{"formula": "tetragonal ZnSnP2(110) on orthorhombic BaTiO3(010)", "xc": "r2SCAN+rVV10 with HSE06 band edges", "valence band lineup (film measured from the substrate) [eV]": 3.20, "conduction band lineup (film measured from the substrate) [eV]": 1.41}